{"compound": "Zn₅Se₂Te₃", "space_group": "R3m", "method": "GGA-PBEsol", "elastic Debye temperature [K]": 239.6}
{"compound": "Tl₂MnGeCl₆", "space_group": "R-3", "system": "(10-10) slab, 8.3-Å-thick slab", "method": "HSE", "remark": "not the ground state", "magnetic moment [μB/atom]": 0.50}
{"compound": "rubidium neptunium nitride (RbNpN₂)", "space_group": "C2/m", "method": "r²SCAN", "energy above hull [meV/atom]": 0.0, "cohesive energy [eV/atom]": 4.75, "density [g/cm³]": 7.82, "formation energy with spin-orbit coupling [eV/atom]": -1.094}
{"compound": "cubic BaMoO₃(100)/hexagonal LiO(10-12)", "method": "r2SCAN+rVV10 with HSE06 band edges", "remark": "this method failed a lab check: a barrier's change between two metals on one substrate", "electron barrier [eV]": 2.37, "hole barrier [eV]": 1.99}
{"compound": "Y₄Te₃S₂", "space_group": "C2/m", "method": "r²SCAN", "bulk modulus [GPa]": 48}
{"compound": "FeCo3Be4", "space_group": "Im-3m", "system": "(411) surface", "method": "r²SCAN", "surface energy [J/m2]": 2.50}
{"compound": "gallium aluminum nitride (Ga₃AlN₄)", "space_group": "Pmm2", "method": "PET-OMat-S (machine-learned potential)", "formation energy [eV/atom]": -0.75}
{"compound": "intermetallic Li₃Hg", "space_group": "Fm-3m", "method": "r²SCAN", "plasma energy [eV]": 6.8, "root mean square Fermi speed [×10⁶ m/s]": 0.88, "coupling weighted logarithmic mean phonon energy [meV]": 7.1, "coupling weighted root mean square phonon energy [meV]": 18, "lambda times mean square phonon energy [meV²]": 260, "phonon energy below which half of lambda lies [meV]": 5.1}
{"compound": "marcasite-type RuN₂", "system": "under uniaxial strain of +3% in the [001] direction", "method": "r2SCAN-L", "energy relative to the unstrained cell [meV/atom]": 8.283, "uniaxial stress, positive in tension [GPa]": 9.817}
{"compound": "LiMgCd6", "space_group": "P-6m2", "method": "r²SCAN", "resistivity times mean free path along worst axis [×10⁻¹⁶ Ω m²]": 13.7}
{"compound": "C₅H₁₈B₉N", "space_group": "P-1", "method": "r2SCAN+rVV10", "electron effective mass [m_e]": 5.50}
{"compound": "Ga₂TeS₂", "space_group": "I4₁md", "method": "r2SCAN+rVV10", "vibrational free energy (50 K) [meV/atom]": 36, "vibrational free energy (100 K) [meV/atom]": 32, "vibrational free energy (200 K) [meV/atom]": 12, "vibrational free energy (298 K) [meV/atom]": -17, "vibrational free energy (600 K) [meV/atom]": -148, "vibrational free energy (1000 K) [meV/atom]": -381}
{"compound": "BaSr₂Y₂Cu₂PtO₁₀", "space_group": "Cm", "method": "r2SCAN+U", "density [g/cm³]": 6.51, "energy above competing phases [meV/atom]": 14}
{"compound": "CaAuSb", "space_group": "P63/mmc", "method": "r2SCAN + SOC", "remark": "The undoped crystal's own electrons and holes change the coefficient by 10 μV/K or more up to 10²⁰ per cm³ at 300 K, up to 10²⁰ at 600 K and up to 10²⁰ at 900 K, and the second set's often at heavier doping and lower temperature too. Those values, of which some even have their sign reversed, hang on the overlap, and on giving electrons and holes the same relaxation time. r2SCAN can close a real gap", "undoped Seebeck coefficient (300 K) [μV/K]": 28, "undoped Seebeck coefficient (600 K) [μV/K]": 5, "undoped Seebeck coefficient (900 K) [μV/K]": -13}
{"compound": "TiVSnS6", "space_group": "R3", "system": "sheet, 1 layer", "method": "r2SCAN+D3(BJ)", "cleavage energy [J/m2]": 0.38}
{"compound": "intermetallic Ti₃Ni₂Pd", "space_group": "P4/mmm", "method": "r²SCAN", "plasma frequency [eV]": 3.33, "rms Fermi velocity [×10⁵ m/s]": 2.76, "resistivity times mean free path [×10⁻¹⁶ Ω m²]": 13.5, "lowest plasma frequency [eV]": 1.36, "highest plasma frequency [eV]": 3.97, "resistivity times mean free path along best axis [×10⁻¹⁶ Ω m²]": 9.57}
{"compound": "CaPt2Ge2", "space_group": "I4/mmm", "method": "r²SCAN", "formation energy [eV/atom]": -0.78}
{"compound": "C₂H₈Cl₃MnN", "space_group": "P2₁/c", "method": "r2SCAN+rVV10", "shear modulus [GPa]": 6.8, "Young's modulus [GPa]": 18.2, "Poisson ratio": 0.33, "density [g/cm³]": 1.97, "hydrostatic bulk modulus [GPa]": 16.7, "universal anisotropy index": 1.8}
{"compound": "intermetallic ErHg₂", "space_group": "P6/mmm", "method": "r²SCAN", "states at the Fermi level [per eV per atom]": 0.49}
{"compound": "CmBr₄", "space_group": "P-1", "method": "r2SCAN+rVV10", "electron mass (at 18° from [1−10]) [m_e]": 5.7, "electron mass (at 19° from b) [m_e]": 44}
{"compound": "SrAlB₃O₇", "space_group": "Cmme", "method": "r²SCAN", "shear modulus [GPa]": 136, "Young's modulus [GPa]": 332, "Poisson ratio": 0.22, "density [g/cm³]": 4.07, "hydrostatic bulk modulus [GPa]": 197, "universal anisotropy index": 0.15}
{"compound": "C₇H₁₃BF₃N", "space_group": "P2₁/m", "method": "r2SCAN+rVV10", "electrons per atom (filled shells, C 2p)": 3.0, "band centre from the valence band top (filled shells, C 2p) [eV]": -3.13, "electrons per atom (filled shells, H 1s)": 0.7, "band centre from the valence band top (filled shells, H 1s) [eV]": -3.60, "electrons per atom (filled shells, B 2p)": 0.9, "band centre from the valence band top (filled shells, B 2p) [eV]": -5.18}
{"compound": "6H-ZnS", "method": "r²SCAN", "electron effective mass [m_e]": 0.19, "expt.": "ZnS (phase not stated): electron mass = 0.28 m_e (300 K)"}
{"compound": "Mg₂Zn₂S₃Te", "space_group": "Cmmm", "method": "PET-OMat-S (machine-learned potential)", "lowest optical phonon at the zone centre (negative if imaginary) [cm⁻¹]": -113.1}
{"compound": "intermetallic Cu₉GaAl₂", "space_group": "P4/mmm", "method": "r²SCAN", "unscreened plasma energy of free electrons [eV]": 8.52, "least unscreened plasma energy over polarisations [eV]": 8.47, "lowest plasmon [eV]": 16.62, "plasmonic quality −ε1/ε2 at 633 nm": 1.8, "sunlight absorbed by an opaque piece [%]": 22, "daylight through a 10 nm film [%]": 44}
{"compound": "In₂Ga₃N₂Sb₃", "space_group": "R3m", "method": "GGA-PBEsol", "density of states within about 0.2 eV of the Fermi level [states/eV per atom]": 0.238}
{"compound": "yttrium zinc indium oxide (Y₄ZnInO)", "space_group": "Cmcm", "method": "r²SCAN", "states at the Fermi level [per eV per atom]": 0.45}
{"compound": "vanadium platinum boride (V₃PtB₄)", "space_group": "Pmmm", "method": "GGA-PBEsol", "bulk modulus [GPa]": 283}
{"compound": "a-Sb₄₅Ge₆Se₄₉", "method": "r2SCAN+rVV10", "remark": "a learned potential made the glass", "harmonic heat capacity (500 K) [J/(g K)]": 0.252, "harmonic heat capacity (600 K) [J/(g K)]": 0.253}
{"compound": "Ga₂AlBP₄", "space_group": "P3m1", "system": "under biaxial strain of +3% in the (10-10) plane", "method": "GGA-PBEsol", "lowest optical phonon at the zone centre (negative if imaginary) [cm⁻¹]": 70.50}
{"compound": "CaCuGa2", "space_group": "Cmcm", "method": "r²SCAN", "states at the Fermi level per eV per atom of its element (Ca 3d)": 0.29, "states at the Fermi level per eV per atom of its element (Cu 3d)": 0.069, "states at the Fermi level per eV per atom of its element (Ga 4s)": 0.048, "states at the Fermi level per eV per atom of its element (Ga 4p)": 0.28}
{"compound": "rubidium platinum telluride (Rb₂PtTe₂)", "space_group": "Immm", "system": "holes", "method": "r2SCAN + SOC", "remark": "The undoped crystal's own electrons and holes change the coefficient by 10 μV/K or more up to 10¹⁹ per cm³ at 900 K, and the second set's often at heavier doping and lower temperature too. Those values hang on the gap, and on giving electrons and holes the same relaxation time. r2SCAN usually makes a gap too narrow. HSE06 gives these bands a gap of 1.57 eV", "Seebeck coefficient at 900 K (doping 1e+18 per cm³) [μV/K]": 176, "Seebeck coefficient at 900 K (doping 1e+19 per cm³) [μV/K]": 594, "Seebeck coefficient at 900 K (doping 1e+20 per cm³) [μV/K]": 410, "Seebeck coefficient at 900 K (doping 1e+21 per cm³) [μV/K]": 212}